{"formula": "Cd2Hg2STe3", "sg": "P3m1, no. 156", "case": "biaxial ε∥ = +1%, (0001) plane", "xc": "PBE0-1/3+SOC", "calculated smallest direct gap [eV]": 1.086, "energy relative to the unstrained cell [meV/atom]": 1.590, "mean in-plane stress, positive in tension [GPa]": 0.806}